Computed values

Hf1 Nb1 O8 Ta2 in Pmmm by PBEsol => conventional cell volume (Z = 1) 142.8 Å³, volume per atom 11.90 Å³
Cs2 I6 Zr1 in Fm-3m by PET-OMat-S (machine-learned potential) => conventional cell volume 1738 Å³, number of formula units Z 4
Ge1 Pt2 in Fm-3m by r2SCAN => conventional cell volume (Z = 4) 198.4 Å³, volume per atom 16.53 Å³
CaMgP2Te6 in R3 by r²SCAN+D3(BJ) => conventional cell volume (hexagonal axes, Z = 3) 942.2 Å³